Compound	Symmetry	Functional	Remark	Result
NbO-type ReN	-	the RPA on formation and cohesion (on r²SCAN's orbitals)	-	compound formation energy from RPA total energies 0.09 eV atom⁻¹; cohesive energy in the random-phase approximation 6.23 eV atom⁻¹
ZrTiC	C2/m, monoclinic	the RPA on formation and cohesion (on r²SCAN's orbitals)	from hcp Zr and hcp Ti	compound formation energy from RPA total energies -0.68 eV atom⁻¹